Computed values

La2 Rh1 (space group Fm-3m, no. 225)
functional: r2SCAN+SOC
density of states within about 0.2 eV of the Fermi energy: 0.896 states/eV per atom